At the r2SCAN level, orthorhombic CaLaGaO4 in Pnma shows a thermal expansion at 300 K (a) of 6.9 ppm/K, a thermal expansion at 300 K (b) of 5.7 ppm/K and a thermal expansion at 300 K (c) of 7.0 ppm/K.
At the r2SCAN level, CuBe2GaSe4 in I-42m shows a thermal expansion at 300 K (a) of 8.6 ppm/K, a thermal expansion at 300 K (b) of 8.6 ppm/K and a thermal expansion at 300 K (c) of 8.9 ppm/K.
According to r2SCAN, orthorhombic BaPd in Cmcm has a thermal expansion at 300 K (a) of 9.2 ppm/K, a thermal expansion at 300 K (b) of 15.2 ppm/K and a thermal expansion at 300 K (c) of 27.0 ppm/K.
At the r²SCAN+U level, tetragonal Y2Mo2O7 in I41/a shows a thermal expansion at 300 K (a) of 8.7 ppm/K, a thermal expansion at 300 K (b) of 8.7 ppm/K and a thermal expansion at 300 K (c) of 11.4 ppm/K.